First-principles data

1. hexagonal CsZnBe3F9 in P-6c2: r²SCAN avg. Bader charge (Cs) 0.95 e, avg. Bader charge (Zn) 1.56 e, avg. Bader charge (Be) 1.79 e, avg. Bader charge (F) -0.87 e
2. Rh(111) on GeO2(101) (rutile structure): r2SCAN+rVV10 (remark: this method failed a lab check: a work of adhesion's change between two substrates) separation work 1.73 J/m2, interfacial work of adhesion (bounded above by 2γ of the metal) 1.73 J/m2, contact angle θ 111 degrees
3. cubic Sc4P3 in I-43d, (332) surface plane: r²SCAN surface energy σ 1.4 J/m2
4. monoclinic Pt3Al5Si in C2/c: r²SCAN principal component of the electric field gradient at the silicon site 0.69 ×10²¹ V/m², quadrupole asymmetry parameter for silicon 0.19
5. orthorhombic Y3Mg4Cu4 in Immm: r²SCAN mean atomic volume 21 Å^3/atom
6. orthorhombic SrZnO2 (strontium zincate) in Pnma: r²SCAN Fröhlich electron–LO-phonon coupling constant α for the conduction band 1.63, E_b of the large electron polaron 97.2 meV, Fröhlich polaron mass for electrons 0.462 m0, Fröhlich coupling constant for holes 5.45, Fröhlich polaron binding energy for holes 350.2 meV, average LO phonon energy 58 meV
7. trigonal Hf3GeCN in P-3m1: r²SCAN ε_1 at 633 nm -3.7, ε_2 at 633 nm 21
8. trigonal Ta10Ge6C in P-31m: r²SCAN Ta 5d partial density of states at the Fermi level per eV per Ta atom 0.68, Ge 4s partial density of states at the Fermi level per eV per Ge atom 0.019, Ge 4p partial density of states at the Fermi level per eV per Ge atom 0.11, C 2p partial density of states at the Fermi level per eV per C atom 0.067
9. trigonal NaInAl2Br8 in P-3m1: HSE06 calculated bandgap 4.2 eV
10. monoclinic ScFeZn11 in C2/m: r²SCAN distance between the nearest iron and zinc atoms 2.50 Å, d_NN(Zn–Zn) 2.52 Å, distance between the nearest scandium and zinc atoms 3.03 Å
11. Ag0.5K0.5NbO3/strontium titanate heterojunction on SrTiO3(001): a dielectric-dependent hybrid+SOC (remark: this method failed a lab check: barrier for electrons) conduction band lineup (SrTiO3 measured from Ag0.5K0.5NbO3) 0.602 eV
12. trigonal Ba3Si6O9N4 in P3: derived from diffusion Monte Carlo on cohesion (with LDA's fixed nodes) and from the RPA on formation and cohesion (on r2SCAN's orbitals) cohesive-energy deficit in the random-phase approximation (RPA) 0.25 eV per atom
13. monoclinic Cs3LaCl6 in C2/c: r2SCAN+rVV10 E_hull 18 meV per atom, cohesive energy (E_coh) 4.01 eV per atom, mass density 3.46 g/cm^3
14. Zr3CoNiCuAl3 in P-6: r²SCAN magnetic moment per atom 0.0 μ_B/atom
15. monoclinic Pr2(I2O6)(IO3)4 in P21/c: HSE06 (remark: 4f levels left out) calculated direct gap E_g^dir 4.92 eV, calculated E_g (with SOC) 4.83 eV, calculated lowest direct energy gap with spin–orbit effects 4.83 eV
16. MgHTe in C2/m: r2SCAN+SOC r2SCAN band gap with spin-orbit coupling 3.08 eV
17. orthorhombic HfTiSi2 in Pmn21: r²SCAN calculated bandgap 0.0 eV
18. hexagonal LiNbO2 (lithium niobite) in P63/mmc, [11-20] axis strained uniaxially by +3%: optPBE-vdW ΔE vs. the undeformed cell 9.424 meV per atom, uniaxial stress (+ tensile, − compressive) 10.41 GPa
19. alpha-quartz silicon dioxide in P3221, phosphorus–boron complex (P_{Si}–B_{Si}): r²SCAN E_bind (positive if bound) for B_{Si}^{0} + P_{Si}^{+} -> (B_{Si}-P_{Si})^{+} 0.35 eV, E_bind (positive if bound) for B_{Si}^{-} + P_{Si}^{+} -> (B_{Si}-P_{Si})^{0} 1.39 eV
20. triclinic Er6IrI10 in P-1: r2SCAN+rVV10 shifted to the HSE06 gap RI (long-wavelength limit) 2.79, ion-clamped dielectric constant 7.77, refractive index at 589 nm 2.67
21. orthorhombic Fe11Si in Cmmm: TM (remark: doubtful: the result may owe much to the strain of another method's geometry) magnetic moment per atom 2.1 μ_B/atom
22. monoclinic EuV2O6 in C2/m: r²SCAN volume dependence of the magnetic moment, ∂ln m/∂ln V -0.01, bulk modulus B 21.3 GPa
23. monoclinic Cu2ZrTe3 in C2/m: r2SCAN+rVV10 ε_1 at 633 nm 13, ε_2 at 633 nm 11
24. SrIn3 in Pmmn: r²SCAN ω_p 4.75 eV, Fermi-surface rms average of v_F 8.42 ×10⁵ m/s, interconnect figure of merit ρλ 20.1 ×10⁻¹⁶ Ω m², ω_p,min 1.80 eV, maximum plasma frequency 6.26 eV, resistivity scaling figure of merit ρλ for the best axis 13.4 ×10⁻¹⁶ Ω m²
25. cubic Zn4B6O13 in I-43m, zinc self-interstitial: r2SCAN with HSE06 band edges (remark: further charges may be stable) unpaired electron number in the q = +2 state 0.00, unpaired electron number in the q = +1 state 1, unpaired electron number in the q = 0 state 0.00
26. KCuZrS3 in Cmcm: an optimally tuned hybrid (PBE-based) tuned fraction of short-range exact exchange 28.2 %, spatial spread of the Wannier orbital on which the hybrid functional is tuned 2.32 Å²
27. monoclinic Ca5MgCl12 in C2/m: r2SCAN+rVV10 E_hull 35 meV per atom, cohesive energy (E_coh) 4.27 eV per atom, mass density 2.26 g/cm^3
28. 1L MoSSe (Se side down)/molybdenum(111): r2SCAN+rVV10 with HSE06 band edges (remark: this method failed a lab check: a barrier's change between two contacts, against spectra) n-type SBH 0.747 eV, p-type SBH 1.20 eV
29. rhombohedral Li3SrTcN3 in R-3: r2SCAN shifted to the HSE06 gap refractive index for 589 nm light polarised normal to the c axis 3.02, refractive index n_c at 589 nm 3.23
30. monoclinic lanthanum oxyorthosilicate (100)/monoclinic titanium trisulfide (001) interface: r2SCAN+rVV10 with HSE06 band edges valence band lineup (La2SiO5 measured from TiS3) -0.314 eV, conduction band lineup (La2SiO5 measured from TiS3) 4.84 eV
31. tetragonal HfSn2 in I4/mmm: GGA-PBEsol DOS within ~0.2 eV of E_F 0.865 states/eV per atom, avg. Fermi velocity v_F 5.111 10⁵ m/s, Drude ħω_p (rms average over x, y and z) 5.800 eV, in-plane Drude plasma frequency 5.880 eV, bare c-axis plasma frequency ω_p,c 5.637 eV, directionally averaged resistivity–mean free path product 9.881 10⁻¹⁶ Ω m²
32. KPbNpCl6 in P-31c: r2SCAN+U avg. Bader charge (K) 0.89 e, avg. Bader charge (Pb) 1.35 e, avg. Bader charge (Np) 2.11 e, avg. Bader charge (Cl) -0.72 e